With r²SCAN+rVV10 shifted to the HSE06 gap, we obtain for gold indium sulfide (AuInS2) (Pccm) a n (E ∥ a, λ = 589 nm) of 2.57, an index of refraction for b-polarized light (589 nm) of 2.88 and a c-axis refractive index at 589 nm of 2.82. With r²SCAN+rVV10 shifted to the HSE06 gap, we obtain for AgGaSnTe4 (I-4) a real part of the refractive index at 589 nm with the electric field perpendicular to c of 4.25 and a c-axis refractive index at 589 nm of 4.22. With r²SCAN shifted to the HSE06 gap, we obtain for sodium copper arsenide (Na3Cu3As2) (R-3m) a real part of the refractive index at 589 nm with the electric field perpendicular to c of 4.91 and a c-axis refractive index at 589 nm of 3.52. Calculations on lithium yttrium iodide (LiYI4) (C2/m) with r²SCAN shifted to the HSE06 gap + SOC yield a n (E ∥ a, λ = 589 nm) of 2.11, an index of refraction for b-polarized light (589 nm) of 2.15 and a refractive index at 589 nm normal to the ab plane of 2.20. Calculations on β-La2WO6 with r²SCAN shifted to the HSE06 gap yield a n (E ∥ a, λ = 589 nm) of 2.20, an index of refraction for b-polarized light (589 nm) of 2.18 and a c-axis refractive index at 589 nm of 2.22. Calculations on yttrium aluminum selenide (YAlSe3) (Ama2) with r²SCAN+rVV10 shifted to the HSE06 gap yield a n (E ∥ a, λ = 589 nm) of 2.52, an index of refraction for b-polarized light (589 nm) of 2.42 and a c-axis refractive index at 589 nm of 2.53. With r²SCAN+rVV10 shifted to the HSE06 gap, we obtain for KNaPaTe3 (P21/m) an index of refraction at 589 nm along a principal axis tilted 36° from a of 2.43, a refractive index n at 42° from [010] (λ = 589 nm) of 2.64 and a refractive index n at 48° from [010] (λ = 589 nm) of 2.69. With r²SCAN+U+rVV10 shifted to the HSE06 gap, we obtain for potassium calcium iron chloride (KCaFeCl5) (C2/c) a principal refractive index at 589 nm (axis close to the bc-plane normal) of 1.66, an index of refraction for b-polarized light (589 nm) of 1.68 and a n (λ = 589 nm, E at 4° to c) of 1.68. With r²SCAN shifted to the HSE06 gap, we obtain for copper magnesium platinum oxide (CuMgPtO4) (Imma) a n (E ∥ a, λ = 589 nm) of 2.27, an index of refraction for b-polarized light (589 nm) of 2.35 and a c-axis refractive index at 589 nm of 2.23. Calculations on strontium zinc hafnium nitride (SrZnHf2N4) (Cmcm) with r²SCAN shifted to the HSE06 gap yield a n (E ∥ a, λ = 589 nm) of 3.13, an index of refraction for b-polarized light (589 nm) of 3.00 and a c-axis refractive index at 589 nm of 2.76. Calculations on cesium copper titanium selenide (CsCuTiSe3) (P21/m) with r²SCAN+rVV10 shifted to the HSE06 gap yield an index of refraction at 589 nm along a principal axis tilted 10° from a of 2.80, an index of refraction for b-polarized light (589 nm) of 3.49 and a n (λ = 589 nm, E at 17° to c) of 3.63. With r²SCAN+U shifted to the HSE06 gap, we obtain for MnTi2(PO4)3 (R-3c) a real part of the refractive index at 589 nm with the electric field perpendicular to c of 1.86 and a c-axis refractive index at 589 nm of 1.54.